Calculated properties

C12H10Co2O11S2 in C2/c by r2SCAN+rVV10 shifted to the HSE06 gap -> refractive index at long wavelengths 1.81, electronic permittivity 3.26, refractive index at 589 nm 1.85, birefringence at long wavelengths 0.326, birefringence at 589 nm 0.376, Abbe number 22
orthorhombic Cs₄MnSe₄ in Ccce by r2SCAN+rVV10 (remark: without LO-TO splitting) -> highest zone-center phonon 307 cm⁻¹
quadruple perovskite NaCu₃Ru₄O₁₂ by HSE06 hybrid DFT -> calculated band gap 0.00 eV
Cs2UO2Cl4 in C2/m by r2SCAN+rVV10 -> energy above hull 0.0 meV/atom, cohesive energy 4.65 eV/atom, density 4.41 g/cm³, formation energy with spin-orbit coupling -2.605 eV/atom
monoclinic CsSnAs in C2/m by r2SCAN+rVV10 -> electrons per atom (filled shells, Cs 5p) 5.9, band centre from the valence band top (filled shells, Cs 5p) -10.02 eV, electrons per atom (filled shells, Sn 5s) 1.6, band centre from the valence band top (filled shells, Sn 5s) -6.86 eV, electrons per atom (filled shells, Sn 5p) 2.3, electrons per atom (filled shells, As 4s) 1.7
orthorhombic Ca₂Ir₂Cu in Immm by r2SCAN meta-GGA -> elastic constant (C44) 27.7 GPa, elastic constant (C55) 29.9 GPa, elastic constant (C66) 52.1 GPa
rhombohedral Bi₃Se₄ in R3̄m by r2SCAN meta-GGA -> density 7.41 g/cm³, energy above competing phases 79 meV/atom, cohesive energy 2.75 eV/atom, states at Fermi level 0.37 per eV per atom
orthorhombic B₃P₂N in Cmcm by rVV10 -> bulk modulus 84 GPa
monoclinic Co₃NiSe₈ in C2/m by TM -> calculated band gap 0.00 eV
tetragonal MgIn₂S₄ in I4̄2m, temp. 600 K by r2SCAN+rVV10 -> lattice thermal conductivity within one 100 nm grain (a) 2.8 W/(m K), lattice thermal conductivity within one 100 nm grain (b) 2.8 W/(m K), lattice thermal conductivity within one 100 nm grain (c) 1.7 W/(m K)
(210) tetragonal Ga₂AsS surface in P4/mmm by r2SCAN meta-GGA -> surface energy 0.39 J/m²
Rb3Li2VF8 in P-3m1 by r2SCAN+U -> quadrupole coupling size (V) 10.7 MHz, highest NQR line (V) 2.29 MHz
tetragonal NaInS₂ in I4̄2d by HSE06 hybrid DFT -> calculated band gap 3.12 eV; vs experiment: NaInS2 (R-3m): band gap = 2.3 eV
LaPdAuAl2 in P4/nmm by r2SCAN meta-GGA -> electrons per atom (filled shells, La 5d) 2.1, band centre from the Fermi level (filled shells, La 5d) -2.37 eV, electrons per atom (filled shells, La 4f) 0.2, band centre from the Fermi level (filled shells, La 4f) -1.93 eV, electrons per atom (filled shells, Pd 4d) 9.3, band centre from the Fermi level (filled shells, Pd 4d) -3.54 eV
tetragonal La₂NiSb₄ in P4̄m2 by r2SCAN+rVV10 -> states at the Fermi level per eV per atom of its element (La 5d) 0.44, states at the Fermi level per eV per atom of its element (La 4f) 0.088, states at the Fermi level per eV per atom of its element (Ni 3d) 0.73, states at the Fermi level per eV per atom of its element (Sb 5s) 0.020, states at the Fermi level per eV per atom of its element (Sb 5p) 0.37
rhombohedral Na₃Cr₃GeSe₈ in R3̄m by r2SCAN meta-GGA -> electron mass (in the ab plane) 0.38 m_e, electron mass (along c) 0.95 m_e
tetragonal Zr₂Pt₂AlSb in I4̄2d by HSE06+SOC -> undoped conductivity over relaxation time (900 K) 0.0030 ×10¹⁸ per Ω m s
orthorhombic P in Amm2 by r2SCAN+rVV10 -> energy above hull 61 meV/atom, cohesive energy 3.49 eV/atom, density 2.40 g/cm³; vs experiment: P (phase not stated): cohesive energy = 331 kJ/mol (atomization enthalpy at 0 K); P (white, cubic, I-43m): density = 1.823 g/cm³
monoclinic Gd₅Ru₂O₁₂ in C2/m, temp. 300 K by r2SCAN meta-GGA -> median free path (heat carriers) 74 nm, median speed (heat carriers) 2.8 km/s, median lifetime (heat carriers) 22 ps
LiCrSe₂, (112̄0)-oriented film, thickness ≈ 7 Å, indexed as {110} in the underlying cubic cell, Na substituted for the outermost Li by HSE06 hybrid DFT (remark: doubtful) -> calculated band gap 0.55 eV
cubic RhPdCuIn in F4̄3m by r2SCAN meta-GGA -> shear modulus 58.8 GPa, Young's modulus 158 GPa, Poisson ratio 0.35, density 10.8 g/cm³, hydrostatic bulk modulus 172 GPa, universal anisotropy index 1.6
zinc-blende CdTe in F-43m, Na on Cd's site next to a vacancy of Te by HSE06 hybrid DFT -> binding energy (positive if they attract) (Na_Cd(-1) + v_Te(+2) → Na_Cd–v_Te(+1)) 0.86 eV, binding energy (positive if they attract) (Na_Cd(-1) + v_Te(0) → Na_Cd–v_Te(-1)) 0.57 eV
HfTi2N2 in Immm by r2SCAN meta-GGA -> density 8.14 g/cm³, energy above competing phases -12 meV/atom, states at Fermi level 0.40 per eV per atom
orthorhombic Pt₃Pb₂Se₂ in Cmcm by r2SCAN meta-GGA -> reflectance (450 nm) 47 %, reflectance (550 nm) 48 %, reflectance (633 nm) 48 %, reflectance (650 nm) 48 %